First-principles data

Crystal; Symmetry; Case; Theory; Remark; Result
Ba3ThSe5S2; Imm2; thorium vacancy; HSE; further charges may be stable; "trap level E_t − E_v (+/0) 0.65 eV; trap depth E_c − E_t (+/0) 1.83 eV; trap level E_t − E_v (0/2-) 1.15 eV; trap depth E_c − E_t (0/2-) 1.33 eV; trap level E_t − E_v (2-/4-) 1.75 eV; trap depth E_c − E_t (2-/4-) 0.73 eV"
SrCaLa2Pt; P4/mmm; -; r²SCAN; -; DOS at E_F with SOC 0.97 per eV per atom